Simulation summary

Cs3ScS3 (cesium scandium sulfide) (space group C2/m) was studied in r2SCAN+rVV10, where its cell volume per atom equals 37.0 Å^3/atom. Within r²SCAN, V3MoS6 (vanadium molybdenum sulfide) (space group P6_322) is found to have a Mo 4d electron count per atom (filled states) of 5.2, a normalized first moment of the occupied Mo 4d projected density of states about EF of -3.12 eV, a V 3d electron count per atom (filled states) of 3.9, a normalized first moment of the occupied V 3d projected density of states about EF of -2.78 eV, a S 3p electron count per atom (filled states) of 4.4 and a normalized first moment of the occupied S 3p projected density of states about EF of -4.62 eV. intermetallic TaNiCo2Cu2 (space group Imm2) was studied in TM, where its calculated band gap Eg equals 0.00 eV. Within r²SCAN, ScPt7P2 (space group I4/mmm) is found to have an abs. cross section per particle volume (small sphere in water, 400–700 nm) of 11 μm²/μm³ and an abs. cross section per particle volume (small sphere in water, 700–1350 nm) of 4.6 μm²/μm³. Within GGA-PBEsol, RuCoSi (ruthenium cobalt silicide) (space group P4/nmm) (ε_biax = +1.5% in the (001) plane) is found to have a mean density of states in a window of roughly ±0.2 eV centred on EF of 1.181 states/eV per atom, a spin polarization near the Fermi level of 6.30 %, a maximum atom-resolved spin moment of 0.408 μB, an elastic strain energy of 6.065 meV/atom and a mean biaxial stress (tension positive) of 5.394 GPa. intermetallic ScHfCu2Al4 (space group Amm2) was studied in r²SCAN, where its interband ε2 at 0.5 eV equals 47, its interband ε2 at 0.75 eV equals 37, its interband ε2 at 1 eV equals 33, its interband ε2 at 1.25 eV equals 28, its interband ε2 at 1.5 eV equals 28 and its interband ε2 at 2 eV equals 21. Within r²SCAN, NaZnHSe (space group R-3m) is found to have a dNN(Zn–H) of 1.61 Å, a dNN(Na–H) of 2.44 Å, a dNN(Zn–Se) of 2.48 Å and a dNN(Na–Se) of 3.01 Å. UVO5 (uranium vanadium oxide) (space group Pbcm) was studied in HSE, where its calculated smallest direct gap equals 2.24 eV. MgMn2Fe2(PO4)4 (space group Pm) was studied in HSE, where its calculated smallest direct gap equals 1.79 eV. A neutral Ga vacancy (V_Ga) (site 2 of 8) in ordered GaP0.875As0.125 (space group P3m1) (48 atoms per supercell) was studied in HLE16 (remark: doubtful), where its calculated largest spacing between adjacent energy levels near the Fermi level equals 1.403 eV. Sm3AgSiS7 (space group P6_3) was studied in r²SCAN (remark: 4f levels left out), where its distance to the convex hull equals 0.0 meV/atom and its density equals 5.23 g/cm3. Within r²SCAN, V6Si2AsSe6 (space group P1) is found to have a G of 19 GPa and a Young's modulus (Y) of 47 GPa. amorphous Ti50Zr50 was studied in r²SCAN (remark: a learned potential made the glass; this method failed its lab check), where its κ_tot at 100 K equals 2.03 W/(m K), its κ_tot at 150 K equals 2.86 W/(m K), its κ_tot at 200 K equals 3.65 W/(m K), its κ_tot at 250 K equals 4.42 W/(m K), its κ_tot at 400 K equals 6.76 W/(m K) and its κ_tot at 500 K equals 8.37 W/(m K). Within r²SCAN, SrSn2Se5 (space group P63/mcm) is found to have a cell volume per atom of 29.0 Å^3/atom. CuGeAsS (space group R3m) was studied in Boltzmann equation in r2SCAN, where its fraction of the phonon thermal conductivity carried by interband tunneling at room temperature (r2SCAN BTE) equals 0.55 % and its mean relative spectral width of the phonon modes at room temperature from Boltzmann transport theory at the r²SCAN level equals 1.35 %. Within r²SCAN, KBS2 (space group R-3c) is found to have an enthalpy of formation of -1.02 eV atom⁻¹. Mg3P2 (space group P42/nmc) was studied in r2SCAN shifted to the HSE06 gap, where its calculated onset energy in excess of the band gap Eg equals 0.88 eV, its direct-transition absorption onset at α = 10 × 10⁴ cm⁻¹ equals 3.58 eV, its direct optical absorption coefficient α at λ = 589 nm equals 0.00 per μm and its η_max of an ideal 0.5 μm thick solar cell (direct transitions only) equals 4.1 %. rock-salt MgSe was studied in RS-DDH, where its calculated band gap Eg equals 2.78 eV. Experiment gives MgSe (zincblende, F-43m) a band gap of 4.0 eV. Ac2ZnRhO6 (actinium zinc rhodium oxide) (space group P2_1/c) was studied in r²SCAN, where its Vzz(Ac) equals -22.1 ×10²¹ V/m² and its Ac-site field-gradient asymmetry parameter equals 0.02. Within r²SCAN, Bi2IrO5 (bismuth iridium oxide) (space group C2/c) is found to have an enthalpy of formation of -1.13 eV atom⁻¹. Within r2SCAN+rVV10, ordered HgGe0.5Si0.5As2 (space group I-4) is found to have a magnetization M of 0.00 μB per atom. Within r²SCAN, Ga2CO (space group P-4m2) is found to have a frequency of the lowest Γ-point optical mode (negative values denote imaginary frequencies) of 176.0 cm⁻¹, an isotropic average of the lattice thermal conductivity tensor at room temperature of 28.36 W/(m K), a lattice thermal conductivity perpendicular to the c axis at room temperature of 32.12 W/(m K), a lattice thermal conductivity in the c direction at room temperature of 20.86 W/(m K) and a mean κ_lat of the monoisotopic crystal at room temperature of 29.06 W/(m K). SrLa2Ta2N6 (space group I4/mmm) was studied in HSE06 + SOC, where its intrinsic S at T = 900 K (DOS scattering model) equals -72 uV/K. Fe2SiO4 (space group R-3) was studied in r2SCAN+U, where its enthalpy of formation equals -2.19 eV atom⁻¹. When Fe2SiO4 (fayalite, Pnma) is measured, the formation enthalpy is -1438 kJ/mol (298.15 K). Within r2SCAN+U+rVV10, Mg3FeCl8 (magnesium iron chloride) (space group C2/m) is found to have a cell volume per atom of 22.0 Å^3/atom. Within r2SCAN+U, the (110) face of Ba4Y2Fe2O11 (barium yttrium iron oxide) (space group Pmc2_1) (outermost layer O, subsurface 2 O) is found to have an on-site magnetic moment μ of the outermost Fe atoms of 2.98 μB. Ca3WO6 (001) with a RbF (100) overlayer was studied in r2SCAN+rVV10 with HSE06 band edges, where its ΔEv (RbF relative to Ca3WO6) equals -2.54 eV and its ΔEc (RbF relative to Ca3WO6) equals 0.583 eV. the HgI2/ZrS3 vdW heterojunction was studied in r2SCAN+rVV10 with HSE06 band edges (remark: this method failed a lab check: barrier for holes), where its ΔEv (ZrS3 relative to HgI2) equals -0.146 eV. Zr6NiS2 (zirconium nickel sulfide) (space group P-62m) was studied in r²SCAN, where its cell volume per atom equals 18.4 Å^3/atom. Within r²SCAN, monoclinic Ga2S3 (space group Cc) is found to have a Frohlich constant for electrons of 0.829, an electron polaron binding energy of 28 meV, an effective mass of the electron polaron of 0.33 m0, a hole polaron coupling constant (Froehlich alpha) of 2.00, a stabilisation energy of the hole polaron of 72 meV and an average LO phonon energy of 33 meV. Zn(OH)F (space group Pnma) was studied in r²SCAN, where its 1D u_rms(Zn) at 0 K equals 0.044 Å, its 1D u_rms(O) at 0 K equals 0.058 Å, its 1D u_rms(H) at 0 K equals 0.136 Å and its 1D u_rms(F) at 0 K equals 0.064 Å. Within r2SCAN+U, NiSeO2 (space group P1) is found to have a highest phonon frequency ω_max of 823 cm⁻¹, a highest zone-centre LO frequency of 821 cm⁻¹, an average phonon frequency ⟨ω⟩ of 303 cm⁻¹, a Debye temperature ΘD based on the mean phonon frequency ⟨ω⟩ of 581 K, a largest phonon band gap of 37 cm⁻¹ and a zero-point energy of 56.3 meV/atom.